DFT results

C9H7NO4Zn [C2/c] / r2SCAN+rVV10 / maximum phonon frequency 3182 cm⁻¹ / mean phonon frequency 1022 cm⁻¹ / Θ_D from the first moment of the phonon DOS 1961 K / largest gap in the phonon spectrum 1386 cm⁻¹ / zero-point energy (ZPE) 190.1 meV/atom / mass-specific isochoric heat capacity at 298 K 0.884 kJ/(kg K)
Au2F6Ra [Immm, orthorhombic] / DFT-HSE06 / cell volume per atom 18.7 Å³/atom
CoNi5 [Cmmm, orthorhombic] / DFT-r2SCAN / small-sphere absorption in water over the 400–700 nm range 12 μm²/μm³ / small-sphere absorption in water over the 700–1350 nm range 3.6 μm²/μm³
NiCoSi [P4/nmm], on the lattice of RuCoSi / mBEEF / mean density of states in a window of roughly ±0.2 eV centred on E_F 0.627 states/eV per atom / spin polarisation in the vicinity of the Fermi level -59.02 % / highest spin magnetic moment among all atomic sites 0.870 Bohr magnetons
(1 1 0)-oriented Co2GaNb surface [Fm-3m, cubic], t_film = 8.3 Å / DFT-r2SCAN / net spin moment 0.39 μ_B/atom
BrGaSe [Pmn21, orthorhombic] / r2SCAN+rVV10 / mean net atomic charge of Ga from Bader analysis 1.15 e / mean net atomic charge of Se from Bader analysis -0.66 e / mean net atomic charge of Br from Bader analysis -0.49 e
CuH3O7STb [Pnma, orthorhombic] / r2SCAN and HSE06 / highest longitudinal-optic (LO) polar mode frequency 3737 cm⁻¹
Zn5Se4S [R3m], holes / r2SCAN + SOC / (S²σ/τ)_max at room temperature subject to abs(S) ≥ 100 μV/K 3.4 ×10¹⁰ W/(m K² s) / (S²σ/τ)_max at T = 600 K subject to abs(S) ≥ 100 μV/K 15 ×10¹⁰ W/(m K² s)